First-principles data

Ca₂SF₂ (#164) was studied in r2SCAN, where its theoretical density equals 2.875 g/cc, its nearest-neighbor distance averaged over all atoms equals 2.444 Å, its unit cell dimension a equals 3.921 Å, its length of lattice vector c equals 6.514 Å and its average distance from the Ca site to its 4 nearest neighbors equals 2.389 Å.
LiGeBS4 (I-4) was studied in r2SCAN, where its theoretical density equals 2.72 g/cc, its E_hull (compound itself excluded from the hull) equals 3 meV per atom and its atomization energy per atom equals 4.06 eV atom⁻¹.
In₃PTe₃ (#31) was studied in r2SCAN+rVV10, where its theoretical density equals 5.51 g/cc, its E_hull (compound itself excluded from the hull) equals 16 meV per atom and its atomization energy per atom equals 3.10 eV atom⁻¹.
manganese(III) fluoride (MnF₃) (#221) was studied in r2SCAN, where its theoretical density equals 3.32 g/cc, its E_hull (compound itself excluded from the hull) equals -81 meV per atom, its atomization energy per atom equals 4.31 eV atom⁻¹ and its N(E_F) equals 0.09 per eV per atom. Experimentally, MnF3 (C2/c) has a cohesive energy of 4.12 eV per atom (heats of formation). Experimentally, MnF3 (triclinic, distorted rhombohedral, P-1) has a density of 3.66 g/cm³ (powder, X-ray diffraction).
Within r2SCAN, NbTi₂O₆ (#162) is found to have a theoretical density of 4.918 g/cc, a nearest-neighbor distance averaged over all atoms of 1.987 Å, a unit cell dimension a of 4.997 Å, a length of lattice vector c of 4.444 Å and an average distance from the Ti site to its 6 nearest neighbors of 1.983 Å.
Within r2SCAN+U, InMoO₃ (#161) is found to have a theoretical density of 6.89 g/cc.
KBiO3 (R-3c) was studied in r2SCAN, where its theoretical density equals 6.75 g/cc and its atomization energy per atom equals 3.56 eV atom⁻¹.
lead titanate (PbTiO₃) (#148) was studied in r2SCAN, where its theoretical density equals 6.15 g/cc and its atomization energy per atom equals 5.73 eV atom⁻¹. When PbTiO3 (tetragonal, P4mm) is measured, the density is 7.999 g/cm³ (single crystal).
Within r2SCAN, Mg₄HfN₄ (#2) is found to have a theoretical density of 4.83 g/cc, an E_hull (compound itself excluded from the hull) of 113 meV per atom and an atomization energy per atom of 4.74 eV atom⁻¹.
a-Fe₈₂Si₈P₅Zr₅ was studied in r2SCAN (remark: a learned potential made the glass), where its mass per unit volume equals 7.20 g/cc.
Within a learned potential, non-crystalline Se₃₄.₇Te₃₃.₃Ge₂₁Ga₁₁ is found to have a mass per unit volume of 4.832 g/cc, an atomic density (N) of 31.346 atoms/nm³ and a MCN of 2.758.
BaZnSbH (P4/nmm) was studied in r2SCAN, where its theoretical density equals 5.64 g/cc.